Calculated properties

r2SCAN with HSE06 band edges run on GaAl4P5 in Imm2, no. 44, V_Ga (remark: further charges may be stable) finished: transition level (1+/3+) above Ev = 0.78 eV, transition level (1+/3+) below Ec = 1.49 eV, transition level (1−/1+) above Ev = 1.10 eV, transition level (1−/1+) below Ec = 1.17 eV, triple acceptor level (3−/2−) above Ev = 1.88 eV, triple acceptor level (3−/2−) below Ec = 0.39 eV
r2SCAN+rVV10 run on hexagonal Bi2Ge2Te5 in P-3m1, no. 164 finished: reflectance at a wavelength of 450 nm = 75 %, reflectance at a wavelength of 550 nm = 69 %, reflectance at a wavelength of 633 nm = 66 %, reflectance at a wavelength of 650 nm = 65 %
r2SCAN with hybrid band edges run on amorphous Zn0.6Ti0.4O1.02N0.25 on 4H-SiC (remark: a learned potential made the glass; this method failed a lab check: barrier for electrons) finished: band offset CBM(Zn0.6Ti0.4O1.02N0.25) − CBM(4H-SiC) = -0.506 eV
Stillinger-Weber (force field) run on HgZnSe2 in I-42d, no. 122 finished: lowest ω_opt(Γ) (< 0 if imaginary) = 73.23 cm⁻¹